DFT results

Sr2Au2ZnSi5 in Amm2, uniaxially strained by +1% along [100] by PBEsol -> lowest zone-center optical phonon frequency (negative if imaginary) 69.91 cm⁻¹
Li2ThGeSe4 in P2/m, on the lattice of Li2ThSnSe4 by r2SCAN -> lowest zone-center optical phonon frequency (negative if imaginary) -97.65 cm⁻¹, average electronic part of the relative permittivity 7.778, directionally averaged long-wavelength refractive index 2.789
SnGeSe4 in C2/m by optB88-vdW -> lowest zone-center optical phonon frequency (negative if imaginary) 58.13 cm⁻¹
TlCuS in P4/nmm by LDA -> lowest zone-center optical phonon frequency (negative if imaginary) 35.89 cm⁻¹
Ca2Al2Se5 in P-3m1, biaxially strained by +1% in the (0001) plane by r2SCAN+D3(BJ) -> lowest zone-center optical phonon frequency (negative if imaginary) 39.33 cm⁻¹
NbPt in P4/mmm by HSE06 -> lowest zone-center optical phonon frequency (negative if imaginary) 143.4 cm⁻¹
TaPt2 in Cmcm, +3% [001]/[100] shear strain by PET-MAD-S 1.6 (machine-learned potential) -> lowest zone-center optical phonon frequency (negative if imaginary) 59.16 cm⁻¹
Cs2SrMg2S4 in C2/m by PBEsol -> lowest zone-center optical phonon frequency (negative if imaginary) 39.06 cm⁻¹, average electronic part of the relative permittivity 4.070, directionally averaged long-wavelength refractive index 2.017
MgScSi2 in P4/mmm, on the lattice of MgScGe2 by HSE06 -> lowest zone-center optical phonon frequency (negative if imaginary) 132.3 cm⁻¹
LaZrPO6 in P312 by MACE-MPA-0 (machine-learned potential) -> lowest zone-center optical phonon frequency (negative if imaginary) 71.07 cm⁻¹
EuSb2O4I in P4/mmm by PBEsol -> lowest zone-center optical phonon frequency (negative if imaginary) 60.94 cm⁻¹
Cu2Ge2STe3 in R3m by r2SCAN -> lowest zone-center optical phonon frequency (negative if imaginary) -96.93 cm⁻¹
TiNbZn4 in F-43m by MACE-MPA-0 (machine-learned potential) -> lowest zone-center optical phonon frequency (negative if imaginary) 93.90 cm⁻¹
Cs2NaRhF6 in Fm-3m, biaxially strained by +1.5% in the (001) plane by r2SCAN -> lowest zone-center optical phonon frequency (negative if imaginary) 74.48 cm⁻¹, average electronic part of the relative permittivity 2.462, directionally averaged long-wavelength refractive index 1.569, birefringence (n_e − n_o) -0.002
ScZr2Al in P4/mmm by HSE06 -> lowest zone-center optical phonon frequency (negative if imaginary) 130.2 cm⁻¹
NaBeP in P-6m2 by PET-OMAD-S (machine-learned potential) -> lowest zone-center optical phonon frequency (negative if imaginary) 152.9 cm⁻¹, κ_l,avg (300 K) 15.15 W m-1 K-1, lattice contribution to the thermal conductivity normal to the c axis at 300 K 20.01 W m-1 K-1, lattice thermal conductivity in the c direction at 300 K 5.438 W m-1 K-1, average κ_L at 300 K (isotopically pure) 15.15 W m-1 K-1
CuAgGa2Br8 in C2, 4.5 GPa by r2SCAN -> lowest zone-center optical phonon frequency (negative if imaginary) 30.84 cm⁻¹, average electronic part of the relative permittivity 4.127, directionally averaged long-wavelength refractive index 2.031
AuPd in I41/amd by r2SCAN -> lowest zone-center optical phonon frequency (negative if imaginary) 106.9 cm⁻¹
ScIr2Ga in Fm-3m, biaxially strained by -1% in the (110) plane by r2SCAN -> lowest zone-center optical phonon frequency (negative if imaginary) 156.6 cm⁻¹
PdAuAgIn in I-4m2, -3.6% biaxial strain in the (100) plane, other dimensions held by PBEsol -> lowest zone-center optical phonon frequency (negative if imaginary) 115.1 cm⁻¹
beta-GaS, +3.38% [1-100]/[11-20] shear strain by LDA -> lowest zone-center optical phonon frequency (negative if imaginary) 23.40 cm⁻¹
GaInAsSb in P3m1, biaxially strained by +1.5% in the (11-20) plane, cell otherwise fixed by PBEsol -> lowest zone-center optical phonon frequency (negative if imaginary) 26.42 cm⁻¹
ScPtPd2 in P4/mmm, 5 GPa by r2SCAN -> lowest zone-center optical phonon frequency (negative if imaginary) 131.9 cm⁻¹
LaBr2 in R3m by r2SCAN+D3(BJ) -> lowest zone-center optical phonon frequency (negative if imaginary) 79.16 cm⁻¹